DFT results

With r2SCAN with independent particles and HSE06's gap, at 589 nm, we obtain for CuAlSeS (I212121) a Δn at 589 nm (for hν < direct Eg) of 0.005 and an index of refraction at λ = 589 nm (if hν is below the direct bandgap) of 2.59.
Calculations on Sn(100) on SrHfO3(001) (orthorhombic perovskite structure) with r2SCAN+rVV10 with HSE06 band edges yield an electron barrier height of 1.86 eV.
With r2SCAN with HSE06 band edges, we obtain for N on O's site in La2Si2O7 (P1) (site 1a at 0.56 0.63 0.11, in the growth that favours it most) a charge-state +3 formation energy (EF at the VB maximum) of -1.47 eV, a charge-state +2 formation energy (EF at the VB maximum) of -1.14 eV, a charge-state 0 formation energy (EF at the VB maximum) of 1.98 eV and a charge-state -1 formation energy (EF at the VB maximum) of 4.07 eV.
With DFT-r2SCAN, we obtain for SrMg2CoH8 (P-3m1) a nearest-neighbour Co–H distance of 1.56 Å, a nearest-neighbour Mg–H distance of 1.88 Å and a nearest-neighbour Sr–H distance of 2.63 Å.
With HSE06 with spin–orbit coupling, we obtain for WGe2 (Pnma) an intrinsic conductivity normalised by the relaxation time τ at 300 K of 33 ×10¹⁸ per Ω m s, an intrinsic conductivity normalised by the relaxation time τ at 600 K of 35 ×10¹⁸ per Ω m s and an intrinsic conductivity normalised by the relaxation time τ at 900 K of 38 ×10¹⁸ per Ω m s.
With PET-OMat-S (machine-learned potential), we obtain for CdZnPb2As4 (I-4) a cell volume per atom of 29.4 Å³ per atom.
Calculations on KPt3AlO8 (Cm) with DFT-HSE06 yield a calculated smallest valence-to-conduction band separation at the same k-point of 3.09 eV, a calculated band gap with SOC of 3.01 eV and a calculated lowest direct energy gap with spin–orbit effects of 3.15 eV.
Calculations on IrAg2Zn3 (Cmmm) with DFT-r2SCAN yield a nearest-neighbour Ir–Zn distance of 2.60 Å and a nearest-neighbour Ag–Zn distance of 2.65 Å.
With r2SCAN+D4, we obtain for PtS2 (R-3m) a shear modulus of 26 GPa and a modulus of elasticity in tension of 65 GPa.
With DFT-PBEsol, we obtain for the (110) face of MgAgSn (F-43m) (18.2 Å thin film) a work function of 4.28 eV.
With DFT-r2SCAN, we obtain for SrYCuSeS2 (Cmcm) (remark: elastically unstable) an elastic stiffness C11 of 136 GPa, an elastic stiffness C12 of 36.2 GPa, an elastic stiffness C13 of 19.8 GPa, an elastic stiffness C22 of 79.4 GPa, an elastic stiffness C23 of 26.5 GPa and an elastic stiffness C33 of 99.9 GPa.
Calculations on TaTiFe4 (F-43m) with GAM (remark: doubtful) yield a magnetic moment per atom of 1.30 μ_B/atom.